First-principles data

When B4Fe3Mn (space group Pmm2, No. 25) is calculated with HSE06 hybrid DFT, the total spin moment is 9.7 μB per formula unit.
We ran r2SCAN+rVV10 on Cs2Ge2SiO7 (space group P1) and found that its total spin moment is 0.00 μB per formula unit.